First-principles data

monoclinic SnGe2I6 in C2/m, monoclinic
functional: hybrid DFT (HSE06)
calculated monolayer band gap: 2.51 eV

orthorhombic Re2O7 (perrhenic anhydride) in P2_12_12_1, orthorhombic
functional: hybrid DFT (HSE06)
calculated monolayer band gap: 4.10 eV

triclinic In2Sb2O5Cl2 in P-1, triclinic
functional: hybrid DFT (HSE06)
calculated monolayer band gap: 4.82 eV

CrSiTe3 in R-3
functional: hybrid DFT (HSE06)
calculated monolayer band gap: 1.09 eV